Computed values

Q: What does DFT-r2SCAN give for rhombohedral La3Pt8Au (R3m, No. 160)?
A: The bulk modulus is 153 GPa.

Q: What does r2SCAN+rVV10 give for cubic LiGe3Te4 (Pm-3m, No. 221)?
A: The bulk modulus is 53 GPa.